Computed values

formula & symmetry & case & functional & cell volume per atom [A^3/atom] \\
\hline
Ga$_{2}$TeSe & P3m1, No. 156 & - & PET-OMat-S+D3(BJ) (machine-learned potential) & 27 \\
CuHg2InS4 & Cm & -2.4% biaxial strain in the (100) plane & N12 & 22 \\
Zn$_{2}$Ba & P6/mmm, No. 191 & - & HSEsol+SOC & 28 \\
In$_{4}$Pt & Im$\bar{3}$m, No. 229 & - & optB86b-vdW & 26 \\